Computed values

Within DFT (LDA), tetragonal La<sub>4</sub>Pt<sub>4</sub>MgIn (space group No. 83) is found to have a N(E) within ~0.4 eV of E<sub>F</sub> of 0.658 states/eV per atom, a G<sub>Hill</sub> of 32.32 GPa, a Hill Young's modulus E<sub>H</sub> of 87.03 GPa, a maximum zone-centre vibrational frequency of the computational cell of 193.8 cm^-1, a VRH Poisson's ratio of 0.347 and a polycrystalline P-wave velocity of 3.619 km/s. Within DFT-r2SCAN, NbCoB (space group P21/m) is found to have a density of states at the Fermi energy of 0.41 per eV per atom. Within r²SCAN+U, Cr2Ti6O15 (space group P-1) is found to have a magnetization M of 0.0 Bohr magnetons per atom. rhombohedral TaBe<sub>3</sub> (space group No. 166) was studied in DFT-r2SCAN, where its reflectance trough wavelength equals 430 nm and its minimum reflectance of the dip equals 46 %.